BaYGe$_{4}$N$_{7}$ (P6$_{3}$mc, No. 186)
functional: DFT-r2SCAN
effective mass of electrons: 0.27 mₑ

NaMgBr$_{2}$Cl (Cmcm, No. 63)
functional: DFT-r2SCAN
effective mass of electrons: 0.33 mₑ

KTlBaF$_{6}$ (P$\bar{3}$1c, No. 163)
functional: DFT-r2SCAN
effective mass of electrons: 0.96 mₑ

Ca2YAgSe4 (P2/m)
functional: DFT-r2SCAN
effective mass of electrons: 0.46 mₑ

Pb$_{3}$GeSSe$_{3}$ (Cm, No. 8)
functional: DFT-r2SCAN
effective mass of electrons: 0.20 mₑ

RbMgSn (C2/m)
functional: DFT-r2SCAN
effective mass of electrons: 0.57 mₑ

HoSb$_{2}$O$_{4}$I (P4/mmm, No. 123)
functional: DFT-r2SCAN
effective mass of electrons: 0.21 mₑ

francium peroxide (Immm, No. 71)
functional: r2SCAN+rVV10
effective mass of electrons: 0.53 mₑ

BaBi$_{2}$S$_{4}$ (Cmcm, No. 63)
functional: DFT-PBEsol
effective mass of electrons: 0.25 mₑ

zinc-blende CdS (F-43m)
functional: DFT-PBEsol
effective mass of electrons: 0.11 mₑ
experimental value: CdS (phase not stated): electron mass = 0.21 m_e (weighted average over directions)

MnF$_{5}$ (Pnma, No. 62)
functional: r2SCAN+U+rVV10
effective mass of electrons: 4.80 mₑ

HoYGeI$_{2}$ (P3m1, No. 156)
functional: r2SCAN+rVV10
effective mass of electrons: 0.33 mₑ

Lu$_{2}$S$_{2}$Te (Immm, No. 71)
functional: EV93
effective mass of electrons: 0.37 mₑ

Rb$_{2}$LiAsF$_{6}$ (Fm$\bar{3}$m, No. 225), -1.2% uniaxial strain parallel to [001]
functional: DFT-HSE06
remark: doubtful
effective mass of electrons: 1.38 mₑ

MgMnO$_{3}$ (R$\bar{3}$, No. 148)
functional: r2SCAN+U
effective mass of electrons: 4.40 mₑ

P$_{3}$N$_{3}$Cl$_{3}$F$_{3}$ (Cmc2$_{1}$, No. 36)
functional: r2SCAN+rVV10
effective mass of electrons: 1.00 mₑ

Rb2SnH5F (I4mm), +0.75% uniaxial strain along [100]
functional: DFT-PBEsol
effective mass of electrons: 0.51 mₑ

HfSnS3 (Pnma)
functional: r2SCAN+rVV10
effective mass of electrons: 0.70 mₑ

Rb$_{2}$PdOSe (Imm2, No. 44)
functional: r2SCAN+D3(BJ)-ATM
effective mass of electrons: 0.99 mₑ

La$_{4}$Ti$_{5}$O$_{2}$S$_{12}$ (Amm2, No. 38)
functional: DFT-r2SCAN
effective mass of electrons: 3.70 mₑ

AgCu$_{2}$TeO$_{6}$ (C2/c, No. 15)
functional: DFT-r2SCAN
effective mass of electrons: 4.20 mₑ

monoclinic Li2ZrO3 (C2/c)
functional: DFT-r2SCAN
effective mass of electrons: 0.80 mₑ

MgCdZnHgSe$_{4}$ (Pm, No. 6), m/n superlattice, m = 2, n = 2
functional: DFT-HSE06
effective mass of electrons: 0.12 mₑ

potassium lithium sulfate (F$\bar{4}$3m, No. 216)
functional: vdW-DF2
effective mass of electrons: 0.63 mₑ